Calculated properties

We ran hybrid DFT (HSE06) on the (100) facet of Ba3Hf2O7 (I4/mmm) (outermost layer Ba3Hf2O7, subsurface Ba3Hf2O7, from the bulk band edges) and found that its surface ionisation energy is 5.24 eV. When Y3Os4Si12 (Cmce) is calculated with DFT (r2SCAN), the bulk modulus B is 169 GPa. We ran DFT (r2SCAN) on Sc4RhGa2Al (R-3m) and found that its wavelength of the dip in reflectivity is 470 nm and its reflectance R(λ_dip) is 45 %. When titanium (10-10) grown on copper gallium oxide (01-12) is calculated with r2SCAN+rVV10 (remark: this method failed a lab check: work of separation), the work of separation W_sep is 3.67 J/m^2.